Computed values

| Compound | Space group | Functional | E_f [eV atom⁻¹] |
|---|---|---|---|
| ZnSb₂S | R3m, no. 160 | HSE06+D3(BJ) | -0.32 |
| Ru3IrSi4 | Im-3m | r2SCAN meta-GGA | -0.54 |
| CaMgIn₂ | P4/mmm, no. 123 | r2SCAN meta-GGA | -0.37 |